BaMgO2 (P3121), p-type carriers by r²SCAN + SOC (remark: The holes are so heavy that they may hop rather than move in bands, which the calculation assumes) => highest power factor over relaxation time (300 K) 9.7 ×10¹⁰ W/(m K² s), highest power factor over relaxation time (600 K) 11 ×10¹⁰ W/(m K² s), highest power factor over relaxation time (900 K) 11 ×10¹⁰ W/(m K² s)
Ca2Nb2O7 (Cmc21), conduction-band electrons by HSE06 + SOC => highest power factor over relaxation time (300 K) 11 ×10¹⁰ W/(m K² s), highest power factor over relaxation time (600 K) 23 ×10¹⁰ W/(m K² s), highest power factor over relaxation time (900 K) 31 ×10¹⁰ W/(m K² s)
NbO(PO4) (Pna21), p-type carriers by r²SCAN + SOC => highest power factor over relaxation time (300 K) 12 ×10¹⁰ W/(m K² s), highest power factor over relaxation time (600 K) 19 ×10¹⁰ W/(m K² s), highest power factor over relaxation time (900 K) 23 ×10¹⁰ W/(m K² s)
Ba5ZrN4F2 (Amm2), holes by r²SCAN + SOC (remark: The undoped crystal's own electrons and holes change the coefficient by 10 μV/K or more up to 10¹⁸ per cm³ at 900 K, and the second set's often at heavier doping and lower temperature too. Those values hang on the gap, and on giving electrons and holes the same relaxation time. r2SCAN usually makes a gap too narrow. HSE06 gives these bands a gap of 1.81 eV) => highest power factor over relaxation time (300 K) 8.9 ×10¹⁰ W/(m K² s), highest power factor over relaxation time (600 K) 23 ×10¹⁰ W/(m K² s), highest power factor over relaxation time (900 K) 31 ×10¹⁰ W/(m K² s)
PbTaF7 (P21/m), p-type carriers by r²SCAN + SOC => highest power factor over relaxation time (300 K) 9.8 ×10¹⁰ W/(m K² s), highest power factor over relaxation time (600 K) 19 ×10¹⁰ W/(m K² s), highest power factor over relaxation time (900 K) 24 ×10¹⁰ W/(m K² s)
Ca3As2P (P-62m), holes by HSE06 + SOC => highest power factor over relaxation time (300 K) 3.9 ×10¹⁰ W/(m K² s), highest power factor over relaxation time (600 K) 13 ×10¹⁰ W/(m K² s), highest power factor over relaxation time (900 K) 25 ×10¹⁰ W/(m K² s)
Ta3Sb(PO4)6 (R3), conduction-band electrons by HSE06 + SOC (remark: The electrons are so heavy that they may hop rather than move in bands, which the calculation assumes) => highest power factor over relaxation time (300 K) 5.3 ×10¹⁰ W/(m K² s), highest power factor over relaxation time (600 K) 4.8 ×10¹⁰ W/(m K² s), highest power factor over relaxation time (900 K) 4.0 ×10¹⁰ W/(m K² s)
Li2SnTeO6 (Pnn2), conduction-band electrons by HSE06 + SOC => highest power factor over relaxation time (300 K) 2.8 ×10¹⁰ W/(m K² s), highest power factor over relaxation time (600 K) 7.7 ×10¹⁰ W/(m K² s), highest power factor over relaxation time (900 K) 14 ×10¹⁰ W/(m K² s)
AgInTeSe (I212121), holes by r²SCAN + SOC (remark: The undoped crystal's own electrons and holes change the coefficient by 10 μV/K or more up to 10¹⁸ per cm³ at 600 K and up to 10¹⁹ at 900 K, and the second set's often at heavier doping and lower temperature too. Those values, of which some even have their sign reversed, hang on the gap, and on giving electrons and holes the same relaxation time. r2SCAN usually makes a gap too narrow. HSE06 gives these bands a gap of 0.81 eV) => highest power factor over relaxation time (with a coefficient of at least 100 microvolt per K, 600 K) 18 ×10¹⁰ W/(m K² s)
Bi2Sn2Se5 (P-3m1), conduction-band electrons by r²SCAN + SOC (remark: The undoped crystal's own electrons and holes change the coefficient by 10 μV/K or more up to 10¹⁹ per cm³ at 300 K, up to 10²⁰ at 600 K and up to 10²⁰ at 900 K, and the second set's often at heavier doping and lower temperature too. Those values, of which some even have their sign reversed, hang on the gap, and on giving electrons and holes the same relaxation time. r2SCAN usually makes a gap too narrow. HSE06 gives these bands a gap of 0.14 eV) => highest power factor over relaxation time (300 K) 2.6 ×10¹⁰ W/(m K² s), highest power factor over relaxation time (600 K) 8.2 ×10¹⁰ W/(m K² s), highest power factor over relaxation time (900 K) 23 ×10¹⁰ W/(m K² s)
ZnTi(SO4)3 (R3c), conduction-band electrons by HSE06 + SOC => highest power factor over relaxation time (300 K) 10 ×10¹⁰ W/(m K² s), highest power factor over relaxation time (600 K) 8.9 ×10¹⁰ W/(m K² s), highest power factor over relaxation time (900 K) 7.5 ×10¹⁰ W/(m K² s)
BaAg2Se2 (P-3m1), electrons by HSE06 + SOC => highest power factor over relaxation time (300 K) 1.6 ×10¹⁰ W/(m K² s), highest power factor over relaxation time (600 K) 4.4 ×10¹⁰ W/(m K² s), highest power factor over relaxation time (900 K) 7.8 ×10¹⁰ W/(m K² s)
ThSiS (I4/mmm), conduction-band electrons by r²SCAN + SOC (remark: The undoped crystal's own electrons and holes change the coefficient by 10 μV/K or more up to 10²¹ per cm³ at 300 K, up to 10²¹ at 600 K and up to 10²¹ at 900 K, and the second set's often at heavier doping and lower temperature too. Those values, of which some even have their sign reversed, hang on the overlap, and on giving electrons and holes the same relaxation time. r2SCAN can close a real gap. HSE06 gives these bands no gap) => highest power factor over relaxation time (300 K) 44 ×10¹⁰ W/(m K² s)
La4Zr3O12 (P-1), p-type carriers by r²SCAN + SOC (remark: The holes are so heavy that they may hop rather than move in bands, which the calculation assumes) => highest power factor over relaxation time (300 K) 12 ×10¹⁰ W/(m K² s), highest power factor over relaxation time (600 K) 16 ×10¹⁰ W/(m K² s), highest power factor over relaxation time (900 K) 17 ×10¹⁰ W/(m K² s)
LuCuO2 (P63/mmc), conduction-band electrons by HSE06 + SOC => highest power factor over relaxation time (with a coefficient of at least 100 microvolt per K, 300 K) 11 ×10¹⁰ W/(m K² s)
GaAl4P5 (Imm2), electrons by r²SCAN + SOC => highest power factor over relaxation time (300 K) 8.5 ×10¹⁰ W/(m K² s), highest power factor over relaxation time (600 K) 23 ×10¹⁰ W/(m K² s), highest power factor over relaxation time (900 K) 47 ×10¹⁰ W/(m K² s)
BaSrMgBi2 (Cmc21), p-type carriers by r²SCAN + SOC (remark: The undoped crystal's own electrons and holes change the coefficient by 10 μV/K or more up to 10¹⁹ per cm³ at 600 K and up to 10¹⁹ at 900 K, and the second set's often at heavier doping and lower temperature too. Those values, of which some even have their sign reversed, hang on the gap, and on giving electrons and holes the same relaxation time. r2SCAN usually makes a gap too narrow. HSE06 gives these bands a gap of 0.32 eV) => highest power factor over relaxation time (with a coefficient of at least 100 microvolt per K, 300 K) 2.3 ×10¹⁰ W/(m K² s)
Cu2MgSiSe2S2 (C2), conduction-band electrons by HSE06 + SOC => highest power factor over relaxation time (with a coefficient of at least 100 microvolt per K, 300 K) 1.9 ×10¹⁰ W/(m K² s), highest power factor over relaxation time (with a coefficient of at least 100 microvolt per K, 600 K) 5.1 ×10¹⁰ W/(m K² s)
Ag2MgSnTe4 (I-4), conduction-band electrons by HSE06 + SOC => highest power factor over relaxation time (300 K) 4.9 ×10¹⁰ W/(m K² s), highest power factor over relaxation time (600 K) 14 ×10¹⁰ W/(m K² s), highest power factor over relaxation time (900 K) 23 ×10¹⁰ W/(m K² s)
BaNb2O4 (Pbcm), p-type carriers by r²SCAN + SOC (remark: The undoped crystal's own electrons and holes change the coefficient by 10 μV/K or more up to 10¹⁸ per cm³ at 900 K, and the second set's often at heavier doping and lower temperature too. Those values hang on the gap, and on giving electrons and holes the same relaxation time. r2SCAN usually makes a gap too narrow) => highest power factor over relaxation time (300 K) 3.0 ×10¹⁰ W/(m K² s), highest power factor over relaxation time (600 K) 7.8 ×10¹⁰ W/(m K² s), highest power factor over relaxation time (900 K) 14 ×10¹⁰ W/(m K² s)
CdZn2Se3 (Cc), holes by HSE06 + SOC => highest power factor over relaxation time (with a coefficient of at least 100 microvolt per K, 600 K) 23 ×10¹⁰ W/(m K² s)
Mg5Te4S (I-4m2), p-type carriers by HSE06 + SOC => highest power factor over relaxation time (300 K) 6.2 ×10¹⁰ W/(m K² s), highest power factor over relaxation time (600 K) 19 ×10¹⁰ W/(m K² s), highest power factor over relaxation time (900 K) 35 ×10¹⁰ W/(m K² s)
GeSb2Te4 (R3m), p-type carriers by HSE06 + SOC => highest power factor over relaxation time (300 K) 3.6 ×10¹⁰ W/(m K² s), highest power factor over relaxation time (600 K) 8.5 ×10¹⁰ W/(m K² s), highest power factor over relaxation time (900 K) 13 ×10¹⁰ W/(m K² s)
NaSrAs (P-62m), p-type carriers by r²SCAN + SOC => highest power factor over relaxation time (with a coefficient of at least 100 microvolt per K, 300 K) 3.7 ×10¹⁰ W/(m K² s)